Calculated properties

Within PET-OMat-S (machine-learned potential), Cd2WVN4 (P-6m2) is found to have a cell volume V of 89.83 Å³ and a number of atoms in the cell of 8.

LaCuHf2N4 (Cmcm) was studied in PET-OMAD-S (machine-learned potential), where its unit cell volume (Z = 4) equals 398.4 Å³.

HgTaO3 (P-31m) was studied in DFT-HSE06, where its unit cell volume equals 183.7 Å³, its number of formula units Z equals 2 and its volume per atom equals 18.37 Å³.

Within DFT-HSE06, Ba2Ru2AsP (Imma) is found to have a unit cell volume (24 atoms) of 672.6 Å³ and a volume per atom of 28.02 Å³.

Within DFT-PBEsol, CaCu3Si3GeO12 (R-3) is found to have a unit cell volume (hexagonal axes, 60 atoms) of 517.8 Å³ and a volume per atom of 8.631 Å³.

TaW3S4Se4 (Imm2) was studied in HSE06+D3(BJ), where its volume of the conventional unit cell equals 437.4 Å³, its number of atoms in the cell equals 24 and its volume per atom equals 18.23 Å³.

Ba2GaO4 (I4/mmm) was studied in r2SCAN+D4, where its unit cell volume (Z = 2) equals 212.2 Å³.

Within DFT-HSE06, Ca3Cu7MgZn (R3m) is found to have a volume of the unit cell (hexagonal axes, Z = 3) of 640.5 Å³.

Within r2SCAN+rVV10, CsMnZr6I14 (Cmce) is found to have a unit cell volume of 3066 Å³ and a number of formula units Z of 4.

Within DFT-HSE06, ScPd6Te (P4/mmm) is found to have a conventional cell volume of 128.9 Å³ and a number of formula units Z of 1.

MgBe4Se2S3 (P3m1) was studied in r2SCAN+rVV10, where its unit-cell volume equals 164.5 Å³, its number of atoms in the cell equals 10 and its volume per atom equals 16.45 Å³.

NpNiB4 (Pbam) was studied in DFT-r2SCAN, where its volume of the conventional unit cell equals 232.6 Å³, its number of formula units Z equals 4 and its volume per atom equals 9.690 Å³.

Within DFT-HSE06, BiInO3 (Pcca) is found to have a volume of the conventional unit cell (20 atoms) of 316.8 Å³ and a volume per atom of 15.84 Å³.

lonsdaleite Si was studied in SCC-DFTB (tight binding), where its unit cell volume (4 atoms) equals 81.47 Å³ and its volume per atom equals 20.37 Å³.

Within DFT-r2SCAN, BaCaBeSb2 (Cmc21) is found to have a unit cell volume of 602.8 Å³, a number of formula units Z of 4 and a volume per atom of 30.14 Å³.

Ga2AlAs3 (P3m1) was studied in DFT-r2SCAN, where its unit cell volume (6 atoms) equals 136.7 Å³.

Within DFT-PBEsol, Zr3Ti2Zn (P4/mmm) is found to have a unit cell volume (6 atoms) of 114.2 Å³ and a volume per atom of 19.03 Å³.

Within DFT-PBEsol, Cu2InAlO4 (P-3m1) is found to have a cell volume V of 94.09 Å³ and a number of atoms in the cell of 8.

In4GaSb3As2 (R3m) was studied in DFT-HSE06, where its cell volume (hexagonal axes) equals 935.3 Å³ and its number of formula units Z equals 3.

Within DFT-PBEsol, ZnN2O6 (Pa-3) is found to have a unit cell volume of 421.0 Å³ and a number of formula units Z of 4.

Nb2Ge (I4/mmm) was studied in DFT-PBEsol, where its cell volume equals 100.2 Å³ and its number of atoms in the cell equals 6.

Within DFT-PBEsol, BaLa2O2 (I4/mmm) is found to have a volume of the conventional unit cell of 330.0 Å³ and a number of formula units Z of 2.

Within DFT-r2SCAN, Ru4SiGe (Pmn21) is found to have a cell volume of 160.9 Å³ and a number of atoms in the cell of 12.

Within DFT-PBEsol, BaSn2O5 (C2/m) is found to have a volume of the conventional unit cell (48 atoms) of 708.6 Å³.